rev-vdW-DF2 run on beta-HfB2O5 finished: ΔH_f = -2.97 eV/atom
DFT-r2SCAN run on LiYPdGe [F-43m] finished: ΔH_f = -0.77 eV/atom
optB88-vdW run on PtMoO4 [P2/c] (remark: doubtful: it includes the strain energy of another functional's geometry) finished: ΔH_f = -1.50 eV/atom
DFT-PBEsol run on Y2NiZnC [P4/mmm] finished: ΔH_f = -0.36 eV/atom
DFT-r2SCAN run on Na3AlAs2 [Ibam] finished: ΔH_f = -0.66 eV/atom
DFT-r2SCAN run on Ag2GeS3 [P2_1/c] finished: ΔH_f = -0.29 eV/atom; vs observed: Ag2GeS3 (Cmc21): formation enthalpy -198 kJ/mol (298 K, EMF)
r²SCAN+rVV10 run on BaCaPI [R3m] finished: ΔH_f = -1.65 eV/atom
DFT-r2SCAN run on NiTiTe2 [P3m1] finished: ΔH_f = -0.75 eV/atom
DFT-PBEsol run on CaLa2Ag6 [P6/mmm] finished: ΔH_f = -0.25 eV/atom
DFT-r2SCAN run on In4N2PSb [Amm2] finished: ΔH_f = 0.07 eV/atom
DFT-PBEsol run on Hg3ZnS3Te [Pm] finished: ΔH_f = -0.29 eV/atom
DFT-r2SCAN run on Ni12Sn3Sb [P4/mmm] finished: ΔH_f = -0.13 eV/atom
r²SCAN+D3(BJ) run on ZrTaSi [I4/mmm] finished: ΔH_f = -0.79 eV/atom
DFT-r2SCAN run on Ta4Al [Fmmm] finished: ΔH_f = -0.08 eV/atom; vs observed: Ta4Al (phase not stated): formation enthalpy -43.5 kJ/mol (298 K, Knudsen effusion mass spectrometry)
DFT-r2SCAN run on hexagonal monocalcium aluminate finished: ΔH_f = -3.31 eV/atom; vs observed: CaAl2O4 (P21/c): formation enthalpy -2321.3 kJ/mol, or -3.4369 eV/atom (298 K)
DFT-r2SCAN run on TiTaAuC [R3m] finished: ΔH_f = -0.62 eV/atom